DFT results

When PbSbTe2 (#166) is calculated with r²SCAN, the share of sunlight that a flat surface absorbs is 26 %, the plasmonic quality −ε1/ε2 at 250 nm is 1.29, the reflectance at 250 nm is 53 %, the transmittance of daylight through a film 10 nm thick is 14 % and the contrast of the reflectance between polarisations at 250 nm is 39 points. When PtSbTe (#198) is calculated with r²SCAN, the share of sunlight that a flat surface absorbs is 47 %, the plasmonic quality −ε1/ε2 at 300 nm is 0.23, the reflectance at 300 nm is 53 % and the transmittance of daylight through a film 10 nm thick is 19 %. When Hg7Sb2 (R-3) is calculated with r²SCAN+rVV10, the share of sunlight that a flat surface absorbs is 29 %, the plasmonic quality −ε1/ε2 at 633 nm is 0.62, the reflectance at 633 nm is 75 %, the transmittance of daylight through a film 10 nm thick is 14 %, the contrast of the reflectance between polarisations at 633 nm is 3 points and the mean ε2 of the transitions between bands from 800 to 2500 nm is 69.2. We ran r²SCAN on TiNbC (#160) and found that its share of sunlight that a flat surface absorbs is 45 %, its plasmonic quality −ε1/ε2 at 450 nm is 0.00, its reflectance at 450 nm is 47 % and its contrast of the reflectance between polarisations at 450 nm is 2 points. When CaHgIn6 (Fm-3m) is calculated with r²SCAN, the share of sunlight that a flat surface absorbs is 14 %, the plasmonic quality −ε1/ε2 at 532 nm is 2.32, the reflectance at 532 nm is 85 %, the transmittance of daylight through a film 10 nm thick is 20 % and the contrast of the reflectance between polarisations at 532 nm is 0 points. When CuAs2 (#205) is calculated with r²SCAN, the share of sunlight that a flat surface absorbs is 31 %, the plasmonic quality −ε1/ε2 at 633 nm is 0.44, the reflectance at 633 nm is 69 %, the transmittance of daylight through a film 10 nm thick is 13 %, the contrast of the reflectance between polarisations at 633 nm is 0 points and the mean ε2 of the transitions between bands from 800 to 2500 nm is 47.9. We ran r²SCAN+rVV10 on Th2Se4SCl (#25) and found that its share of sunlight that a flat surface absorbs is 61 %, its plasmonic quality −ε1/ε2 at 633 nm is 0.00 and its reflectance at 633 nm is 39 %. When Ni3Zn5 (#65) is calculated with r²SCAN, the share of sunlight that a flat surface absorbs is 36 %, the plasmonic quality −ε1/ε2 at 633 nm is 0.48, the reflectance at 633 nm is 55 %, the transmittance of daylight through a film 10 nm thick is 40 %, the contrast of the reflectance between polarisations at 633 nm is 19 points and the mean ε2 of the transitions between bands from 800 to 2500 nm is 24.4. We ran r²SCAN on MoNiSi (#62) and found that its share of sunlight that a flat surface absorbs is 45 %, its plasmonic quality −ε1/ε2 at 633 nm is 0.00, its reflectance at 633 nm is 54 %, its transmittance of daylight through a film 10 nm thick is 21 %, its contrast of the reflectance between polarisations at 633 nm is 5 points and its mean ε2 of the transitions between bands from 800 to 2500 nm is 40.2. We ran r²SCAN on ZrBCl (#164) and found that its share of sunlight that a flat surface absorbs is 56 %, its plasmonic quality −ε1/ε2 at 633 nm is 0.00, its reflectance at 633 nm is 32 % and its transmittance of daylight through a film 10 nm thick is 48 %. When fluorite-type PtGa2 (#225) is calculated with r²SCAN, the share of sunlight that a flat surface absorbs is 22 %, the plasmonic quality −ε1/ε2 at 633 nm is 2.57, the reflectance at 633 nm is 84 %, the transmittance of daylight through a film 10 nm thick is 50 %, the contrast of the reflectance between polarisations at 633 nm is 0 points and the mean ε2 of the transitions between bands from 800 to 2500 nm is 20.7. When Sc2Rh6C (#225) is calculated with r²SCAN, the share of sunlight that a flat surface absorbs is 41 %, the plasmonic quality −ε1/ε2 at 633 nm is 0.00, the reflectance at 633 nm is 50 %, the transmittance of daylight through a film 10 nm thick is 19 %, the contrast of the reflectance between polarisations at 633 nm is 0 points and the mean ε2 of the transitions between bands from 800 to 2500 nm is 34.8. We ran r²SCAN on Pd2Ga (#62) and found that its share of sunlight that a flat surface absorbs is 37 %, its plasmonic quality −ε1/ε2 at 633 nm is 0.44, its reflectance at 633 nm is 63 %, its transmittance of daylight through a film 10 nm thick is 27 %, its contrast of the reflectance between polarisations at 633 nm is 5 points and its mean ε2 of the transitions between bands from 800 to 2500 nm is 35.7. When Li4Zn3Ge (P-4m2) is calculated with r²SCAN, the share of sunlight that a flat surface absorbs is 40 %, the plasmonic quality −ε1/ε2 at 633 nm is 0.44, the reflectance at 633 nm is 51 %, the transmittance of daylight through a film 10 nm thick is 50 %, the contrast of the reflectance between polarisations at 633 nm is 1 points and the ratio of the second-greatest to the greatest of the three principal plasma energies is 1. We ran r²SCAN on Li3Pd2ZnGe2 (P-4m2) and found that its share of sunlight that a flat surface absorbs is 29 %, its plasmonic quality −ε1/ε2 at 633 nm is 1.63, its reflectance at 633 nm is 70 %, its transmittance of daylight through a film 10 nm thick is 59 %, its contrast of the reflectance between polarisations at 633 nm is 2 points and its ratio of the second-greatest to the greatest of the three principal plasma energies is 1. When SrSbSeF (#12) (wavelength: 1378, thickness: 10) is calculated with r²SCAN, the share of sunlight that a flat surface absorbs is 50 %, the transmittance of daylight through a film 10 nm thick is 78 %, the width of the hyperbolic range of photon energy is 1.01 eV and the contrast of the reflectance between polarisations at 1378 nm is 72 points.